PET-OMAD-S (machine-learned potential) run on PdCs₂S₂ (space group Immm) finished: shear modulus (Hill average) = 16.82 GPa, Young's modulus (Hill average) = 43.31 GPa, Poisson's ratio (Hill average) = 0.288, longitudinal speed of sound in a polycrystal = 3.297 km/s, transverse speed of sound in a polycrystal = 1.799 km/s, elastic Debye temperature = 197.0 K
r2SCAN meta-GGA run on Cr₂YbSi₂ (space group I4/mmm) finished: colour CIELAB (L*) = 75, colour CIELAB (a*) = -1, colour CIELAB (b*) = 6, colour CIELAB (C*) = 7